DFT results

Task: estimate the r²SCAN result for Ca2LaRuO6 (space group Pc, No. 7) (T = 300 K).
Answer: frequency below which heat is carried (50%) 51 cm-1 and frequency below which heat is carried (90%) 196 cm-1

Task: estimate the r2SCAN+U result for stibivanite-2O (VSb2O5) (T = 300 K).
Answer: frequency below which heat is carried (50%) 51 cm-1 and frequency below which heat is carried (90%) 307 cm-1

Q: What does r²SCAN give for BaDy2PdO5 (space group P4/mbm, No. 127) (T = 300 K)?
A: The frequency below which heat is carried (50%) is 62 cm-1 and the frequency below which heat is carried (90%) is 297 cm-1.

Q: What does r2SCAN+U give for LaFe2SnO6 (space group P1, No. 1) (T = 600 K)?
A: The frequency below which heat is carried (50%) is 48 cm-1 and the frequency below which heat is carried (90%) is 175 cm-1.

Task: estimate the r2SCAN+U result for Bi2MnRuO8 (space group Cmmm, No. 65) (T = 600 K).
Answer: frequency below which heat is carried (50%) 66 cm-1 and frequency below which heat is carried (90%) 193 cm-1

Q: What does r²SCAN give for AgBi2RhO6 (space group R3, No. 146) (T = 300 K)?
A: The frequency below which heat is carried (50%) is 39 cm-1 and the frequency below which heat is carried (90%) is 176 cm-1.

Q: What does r²SCAN give for dysprosium(III) oxide (space group P-3m1, No. 164) (T = 600 K)?
A: The frequency below which heat is carried (50%) is 74 cm-1 and the frequency below which heat is carried (90%) is 387 cm-1.

Q: What does r²SCAN give for CuGaRhO4 (space group P4122) (at 300 K)?
A: The frequency below which heat is carried (50%) is 50 cm-1 and the frequency below which heat is carried (90%) is 151 cm-1.